Ti6MnCo in #65 by PET-MAD-S 1.6 (machine-learned potential) -> unit cell volume (16 atoms) 241.6 Å³
Hg2MoO4 in #23 by r2SCAN+D4 -> unit cell volume 253.1 Å³, number of atoms in the cell 14
CdCu5 in #191 by SCAN -> conventional cell volume (Z = 1) 80.93 Å³
NaAlH4 in #82 by PBE -> cell volume V (12 atoms) 289.9 Å³, volume per atom 24.16 Å³
LaTaO4 in I41/a by SCAN+rVV10 -> cell volume V 334.2 Å³, number of formula units Z 4
Fe8Ag in #139 by EAM (force field) -> unit cell volume (Z = 2) 221.8 Å³
Mg2ZnSe2S in Cmc21 by r2SCAN -> unit cell volume (24 atoms) 570.8 Å³
W2CrTe4Se2 in #156 by r2SCAN+rVV10 -> conventional cell volume (Z = 1) 223.2 Å³, volume per atom 24.80 Å³
La2ScZn in #99 by r2SCAN -> unit cell volume 112.1 Å³, number of atoms in the cell 4
PbMnO3 in #194 by PBEsol+U -> unit-cell volume (10 atoms) 125.0 Å³
Ca2FeCoB2 in #115 by r2SCAN+rVV10 -> conventional cell volume (6 atoms) 104.4 Å³
HfCoGe in #129 by BEEF-vdW -> unit cell volume (Z = 2) 93.15 Å³
Na3Fe2NiO6 in #12 by PBE+U -> conventional cell volume (Z = 2) 259.4 Å³
Ti2Cd3C in #194 by r2SCAN -> unit cell volume 202.8 Å³, number of atoms in the cell 12
ordered In0.5Ga0.5Se in #156 by PBEsol+D3(BJ) -> cell volume 200.4 Å³, number of atoms in the cell 8
chalcopyrite CdGeP2 in #122 by r2SCAN -> unit cell volume (Z = 4) 359.4 Å³, volume per atom 22.46 Å³